At the GGA-PBE level, alpha-caesium chloride shows a conventional cell volume (Z = 1) of 74.08 Å³.

At the PET-OMat-S (machine-learned potential) level, trigonal Al3Cu3Pt4 (space group P3m1) shows a conventional cell volume of 158.3 Å³, a number of formula units Z of 1 and a volume per atom of 15.83 Å³.

According to WC, orthorhombic Ga2InAlAs3Sb (space group Amm2) has a conventional cell volume of 410.7 Å³, a number of atoms in the cell of 16 and a volume per atom of 25.67 Å³.

At the r²SCAN level, orthorhombic IrBaB (space group Cmce) shows a conventional cell volume (Z = 8) of 497.3 Å³ and a volume per atom of 20.72 Å³.

According to r²SCAN, orthorhombic In5Ti2 (space group Cmmm) has a conventional cell volume (Z = 2) of 304.4 Å³ and a volume per atom of 21.74 Å³.

At the r²SCAN level, trigonal Zn2CdS3 (space group P3m1) shows a conventional cell volume of 256.8 Å³ and a number of formula units Z of 2.

According to r²SCAN, triclinic ErNaP2S6 (space group P-1) has a conventional cell volume of 448.0 Å³ and a number of formula units Z of 2.

According to r²SCAN, hexagonal Ag3C (space group P6_322) has a conventional cell volume of 124.6 Å³ and a number of formula units Z of 2.

At the PET-OMat-S (machine-learned potential) level, tetragonal Au4TiTa7 (space group I4mm) shows a conventional cell volume (24 atoms) of 427.7 Å³.

According to GGA-PBEsol, BeZn5S4Te2 (space group P3m1) has a conventional cell volume (12 atoms) of 252.3 Å³.

At the GGA-PBE level, wurtzite indium monophosphide shows a conventional cell volume (4 atoms) of 105.1 Å³.

At the r²SCAN+U level, triclinic V5O6 (space group P-1) shows a conventional cell volume of 113.4 Å³ and a number of formula units Z of 1.

At the r²SCAN level, hexagonal CuY3SiSe7 (space group P6_3) shows a conventional cell volume of 555.6 Å³ and a number of atoms in the cell of 24.

At the r²SCAN+D3(BJ) level, Hg3SbAs2P3 (space group Cm) shows a conventional cell volume (18 atoms) of 466.2 Å³.

At the GGA-PBEsol level, cubic GaCr (space group P2_13) (remark: not the ground state; doubtful) shows a conventional cell volume of 104.4 Å³ and a number of formula units Z of 4.

At the r²SCAN level, cubic InCu4Sc (space group F-43m) shows a conventional cell volume of 345.1 Å³ and a number of formula units Z of 4.

At the MACE-MPA-0 (machine-learned potential) level, rhombohedral VMnSc2O6 (space group R3) shows a conventional cell volume (hexagonal axes, 30 atoms) of 351.7 Å³.

At the DFT-LDA level, monoclinic GaAl3Zn6O12 (space group Pm) shows a conventional cell volume of 228.9 Å³ and a number of atoms in the cell of 22.

According to SOGGA, Ni2ZnGe (space group Fm-3m) has a conventional cell volume of 185.9 Å³ and a number of formula units Z of 4.

At the r²SCAN level, tetragonal HfCaN2 (space group I-42d) shows a conventional cell volume (16 atoms) of 262.5 Å³.

According to DFT-LDA, Cr4MoN5 (space group P-6m2) has a conventional cell volume (Z = 1) of 81.61 Å³.

According to r²SCAN, ilmenite FeTiO3 has a conventional cell volume (hexagonal axes) of 307.9 Å³ and a number of atoms in the cell of 30.

According to DFT-LDA, RbMgSb (space group P4/nmm) has a conventional cell volume of 189.0 Å³ and a number of formula units Z of 2.

According to r²SCAN+U, CuCo2O3 (space group R-3m) has a conventional cell volume (hexagonal axes) of 191.3 Å³, a number of atoms in the cell of 18 and a volume per atom of 10.63 Å³.